Simulation summary

Q: What does r²SCAN shifted to the HSE06 gap give for α-ZnLi2GeS4?
A: The E_onset (direct absorption, α = 1/μm) is 4.08 eV, the calculated E_onset − Eg is 0.18 eV, the E_onset (direct absorption, α = 10/μm) is 4.34 eV, the α_direct at λ = 589 nm is 0.00 per μm and the maximum theoretical PV efficiency for a 0.5-micrometer-thick absorber (direct absorption only) is 0.0 %.

Task: estimate the r²SCAN+rVV10 shifted to the HSE06 gap result for SbBO3 [Cc].
Answer: E_onset (direct absorption, α = 1/μm) 4.97 eV, calculated E_onset − Eg 0.22 eV, E_onset (direct absorption, α = 10/μm) 5.16 eV, α_direct at λ = 589 nm 0.00 per μm and maximum theoretical PV efficiency for a 0.5-micrometer-thick absorber (direct absorption only) 0.0 %

Q: What does r²SCAN shifted to the HSE06 gap + SOC give for PaO2Br [Cmcm]?
A: The E_onset (direct absorption, α = 1/μm) is 3.64 eV, the calculated E_onset − Eg is 0.17 eV, the E_onset (direct absorption, α = 10/μm) is 3.85 eV, the α_direct at λ = 589 nm is 0.00 per μm and the maximum theoretical PV efficiency for a 0.5-micrometer-thick absorber (direct absorption only) is 0.7 %.